Simulation summary

r²SCAN gives calcium yttrium silicide (CaY$_{3}$Si$_{4}$) in No. 59 a bulk modulus of 81 GPa.
r²SCAN gives titanium vanadium nitride (TiVN$_{2}$) in No. 141 a bulk modulus of 278 GPa.
r2SCAN+U predicts that aluminum tungsten oxide (AlW$_{3}$O$_{8}$) in No. 2 has a bulk modulus of 224 GPa.
PBEsol gives tantalum germanide (Ta$_{3}$Ge$_{2}$) in No. 127 a bulk modulus of 206 GPa.
r²SCAN gives intermetallic V$_{3}$Au$_{2}$ in No. 139 a bulk modulus of 146 GPa.
r²SCAN predicts that intermetallic Ni$_{3}$PtGa$_{4}$ in No. 146 has a bulk modulus of 169 GPa.
PBEsol predicts that K2H2Te in C2/c has a bulk modulus of 15 GPa.
r2SCAN+rVV10 gives Cu$_{4}$Al$_{6}$P$_{16}$S in No. 227 a bulk modulus of 95 GPa.
r²SCAN predicts that intermetallic HfTaAu in No. 129 has a bulk modulus of 167 GPa.
r²SCAN gives niobium tantalum indium carbide (NbTaInC) in No. 164 (cell parameters taken from NbVInC) a bulk modulus of 245 GPa.
r2SCAN+rVV10 gives Hg$_{2}$In$_{8}$SnSe$_{3}$S$_{13}$ in No. 8 a bulk modulus of 65 GPa.
r²SCAN gives intermetallic Ba$_{2}$AgGa$_{2}$ in No. 12 a bulk modulus of 27 GPa.
rVV10 predicts that Hf4SSe7 in P3m1 has a bulk modulus of 36 GPa.
r²SCAN predicts that Co2VAl in Fm-3m has a bulk modulus of 206 GPa.
r²SCAN gives strontium magnesium fluoride (Sr$_{2}$MgF$_{6}$) in No. 14 a bulk modulus of 44 GPa.
r²SCAN gives W3Pt11 in Amm2 a bulk modulus of 299 GPa.
PET-OMAD-S (machine-learned potential) gives intermetallic Sc$_{3}$Ru$_{2}$Al in No. 123 a bulk modulus of 114 GPa.
r²SCAN gives intermetallic Nd$_{2}$Ni$_{2}$In in No. 127 a bulk modulus of 77 GPa.
r2SCAN+rVV10 gives tin molybdenum selenide (Sn$_{31}$MoSe$_{32}$) in No. 8 a bulk modulus of 31 GPa.
PET-OMat-S (machine-learned potential) predicts that V$_{2}$Cr$_{2}$GaSnC$_{2}$ in No. 156 ((1+1) SL) has a bulk modulus of 141 GPa.
HSE06 gives HgAl2Te4 in P-42m a bulk modulus of 33 GPa.
r²SCAN predicts that BePN$_{2}$ in No. 12 has a bulk modulus of 192 GPa.
r2SCAN+U predicts that lithium iron fluoride (Li$_{2}$Fe$_{3}$F$_{8}$) in No. 2 has a bulk modulus of 75 GPa.
r²SCAN gives intermetallic BaCaZn$_{2}$Ga$_{2}$ in No. 164 a bulk modulus of 46 GPa.
PET-OMAD-S (machine-learned potential) gives intermetallic Ba$_{2}$CuZnAl$_{2}$ in No. 187 a bulk modulus of 38 GPa.
r²SCAN predicts that Zn$_{2}$GeSe$_{4}$ in No. 82 has a bulk modulus of 45 GPa.
PET-MAD-S 1.6 (machine-learned potential) gives RbK₂Cu₃As₂ in R-3m a bulk modulus of 28 GPa.
r²SCAN gives intermetallic Ti$_{5}$Ta$_{2}$Nb$_{4}$ in No. 12 a bulk modulus of 132 GPa.
r²SCAN predicts that Zr$_{3}$Si$_{4}$Se in No. 59 has a bulk modulus of 124 GPa.
r2SCAN+U+rVV10 predicts that orthorhombic InS in Pnnm has a bulk modulus of 35 GPa.
r2SCAN+U predicts that silver nickel chloride (Ag$_{2}$NiCl$_{6}$) in No. 12 has a bulk modulus of 14 GPa.
PET-OMAD-S (machine-learned potential) gives intermetallic Ag$_{3}$Cd in No. 221 (cell parameters taken from Ag$_{3}$In) a bulk modulus of 87 GPa.